First-principles data

AlCoY [Pnma] by r2SCAN => energy above hull 37 meV/atom, cohesive energy 4.49 eV/atom, states at Fermi level 0.41 per eV per atom, unenhanced Sommerfeld coefficient 2.91 mJ/(mol K²), density 5.39 g/cm³
CsRb2NpBr8 [P2/m] by r2SCAN+rVV10 => energy above hull 122 meV/atom, cohesive energy 3.25 eV/atom, states at Fermi level 0.17 per eV per atom, unenhanced Sommerfeld coefficient 4.9 mJ/(mol K²), density 3.86 g/cm³, formation energy with spin-orbit coupling -1.647 eV/atom
AgAu$_3$Ga$_2$ [C2/c] by r2SCAN => energy above hull 74 meV/atom, cohesive energy 3.23 eV/atom, states at Fermi level 0.28 per eV per atom, unenhanced Sommerfeld coefficient 3.90 mJ/(mol K²), density 12.97 g/cm³, formation energy with spin-orbit coupling -0.104 eV/atom
In$_3$S$_8$TiY$_3$ [R-3m] by r2SCAN+rVV10 => energy above hull 99 meV/atom, cohesive energy 4.95 eV/atom, states at Fermi level 0.02 per eV per atom, unenhanced Sommerfeld coefficient 0.8 mJ/(mol K²), density 4.04 g/cm³
Au$_2$Zn$_7$ [P-3m1] by r2SCAN => energy above hull 91 meV/atom, cohesive energy 1.97 eV/atom, states at Fermi level 0.20 per eV per atom, unenhanced Sommerfeld coefficient 4.14 mJ/(mol K²), density 10.63 g/cm³, formation energy with spin-orbit coupling -0.079 eV/atom
TbFeC2 [Amm2] by r2SCAN => energy above hull 15 meV/atom, states at Fermi level 0.03 per eV per atom, unenhanced Sommerfeld coefficient 0.32 mJ/(mol K²), density 7.92 g/cm³, net moment without 4f moments 0.00 μB per formula unit
O$_4$PaRb$_2$ [I4/mmm] by r2SCAN => energy above hull 72 meV/atom, cohesive energy 5.41 eV/atom, states at Fermi level 0.23 per eV per atom, unenhanced Sommerfeld coefficient 3.78 mJ/(mol K²), density 5.62 g/cm³, formation energy with spin-orbit coupling -2.704 eV/atom
In$_6$SrY$_5$ [Immm] by r2SCAN => energy above hull 34 meV/atom, cohesive energy 3.64 eV/atom, states at Fermi level 0.47 per eV per atom, unenhanced Sommerfeld coefficient 13.4 mJ/(mol K²), density 6.18 g/cm³
GeRu$_2$Sc$_3$ [P4/mmm] by r2SCAN => energy above hull 23 meV/atom, cohesive energy 5.46 eV/atom, states at Fermi level 0.36 per eV per atom, unenhanced Sommerfeld coefficient 5.10 mJ/(mol K²), density 6.69 g/cm³
B$_2$GeIr$_5$Zn$_2$ [P4/mbm] by r2SCAN => energy above hull 37 meV/atom, cohesive energy 5.76 eV/atom, states at Fermi level 0.12 per eV per atom, unenhanced Sommerfeld coefficient 2.7 mJ/(mol K²), density 15.53 g/cm³, formation energy with spin-orbit coupling -0.255 eV/atom
As$_3$AuHfLa [P2$_1$/m] by r2SCAN => energy above hull 40 meV/atom, cohesive energy 4.71 eV/atom, states at Fermi level 0.33 per eV per atom, unenhanced Sommerfeld coefficient 4.62 mJ/(mol K²), density 8.89 g/cm³, formation energy with spin-orbit coupling -1.000 eV/atom
Be$_3$Pt$_4$Ta [P4/mmm] by r2SCAN => energy above hull 0.0 meV/atom, cohesive energy 6.03 eV/atom, states at Fermi level 0.28 per eV per atom, unenhanced Sommerfeld coefficient 5.28 mJ/(mol K²), density 16.43 g/cm³, formation energy with spin-orbit coupling -0.756 eV/atom
HfTiP2 [P63mc] by r2SCAN => energy above hull 5 meV/atom, cohesive energy 5.83 eV/atom, states at Fermi level 0.34 per eV per atom, unenhanced Sommerfeld coefficient 3.16 mJ/(mol K²), density 7.15 g/cm³, formation energy with spin-orbit coupling -1.370 eV/atom
Hf4Ga3Al [Pmm2] by r2SCAN => energy above hull 22 meV/atom, cohesive energy 5.24 eV/atom, states at Fermi level 0.48 per eV per atom, unenhanced Sommerfeld coefficient 9.04 mJ/(mol K²), density 10.58 g/cm³, formation energy with spin-orbit coupling -0.550 eV/atom
Ta4GeSiC2 [P-6m2] by r2SCAN => energy above hull 59 meV/atom, cohesive energy 7.50 eV/atom, states at Fermi level 0.29 per eV per atom, unenhanced Sommerfeld coefficient 5.52 mJ/(mol K²), density 12.64 g/cm³, formation energy with spin-orbit coupling -0.551 eV/atom
MgS$_8$Sc$_3$Y$_3$ [R-3m] by r2SCAN => energy above hull 17 meV/atom, cohesive energy 5.50 eV/atom, states at Fermi level 0.29 per eV per atom, unenhanced Sommerfeld coefficient 10.2 mJ/(mol K²), density 3.71 g/cm³